HoHCl₂ in No. 194 by HSE06, without spin-orbit coupling (remark: 4f levels left out) -> computed photodiode band gap 5.40 eV